## ZrMoN2 (P312)
PET-OMat-S (machine-learned potential) results
frequency of the lowest Γ-point optical mode (negative values denote imaginary frequencies): 77.30 1/cm

## chalcopyrite ZnSnN2
PET-OMat-S (machine-learned potential) results
frequency of the lowest Γ-point optical mode (negative values denote imaginary frequencies): 136.5 1/cm

## Cs2CaCd2Se4 (C2/m), biaxial ε_∥ = -1%, (010) plane
PBEsol results
frequency of the lowest Γ-point optical mode (negative values denote imaginary frequencies): 44.26 1/cm
one-third of the trace of the high-frequency dielectric tensor: 5.479
direction-averaged n(0): 2.341

## TiRuNi3Al3 (Amm2)
SevenNet-l3i5 (machine-learned potential) results
frequency of the lowest Γ-point optical mode (negative values denote imaginary frequencies): 78.28 1/cm